Simulation summary

Q: What does r2SCAN+U+rVV10 give for CaMn2I6 (space group P-31m)?
A: The antiferromagnetic ordering temperature is 5.6 K, the mean-field ordering temperature is 11 K, the Curie-Weiss temperature θCW is 6.0 K, the energy span of the magnon dispersion is 2.4 meV, the maximum spin-wave velocity is 0.28 km s⁻¹ and the slowest magnon speed is 0.12 km s⁻¹.